Simulation summary

[HSE06 with spin–orbit coupling] La2Zr2O7 (C2/m), electrons: Seebeck coefficient (1e+18 cm⁻³ doping, 900 K) = -551 μV/K, Seebeck coefficient (1e+19 cm⁻³ doping, 900 K) = -354 μV/K, Seebeck coefficient (1e+20 cm⁻³ doping, 900 K) = -170 μV/K
[r2SCAN] Ag₂Au₆Zn₃ (#12): single-crystal elastic constant C44 = 49.9 GPa, single-crystal elastic constant C55 = 28.6 GPa, single-crystal elastic constant C66 = 47.8 GPa, single-crystal elastic constant C15 = 1.7 GPa, single-crystal elastic constant C25 = -3.7 GPa, single-crystal elastic constant C35 = -1.1 GPa
[MS-B86bl] VMn₃ (#221): D(E) averaged from about 0.2 eV below to about 0.2 eV above EF = 1.371 states/eV per atom, mean carrier speed at the Fermi energy = 3.586 10⁵ m/s
[r²SCAN+rVV10 with HSE06 band edges] R3̄m LiPb(011̄2)/I4̄2d AgAlS₂(101) (remark: this method failed a lab check: a barrier's change between two metals on one substrate): Schottky barrier to the conduction band = 1.25 eV, Schottky barrier to the valence band = 1.94 eV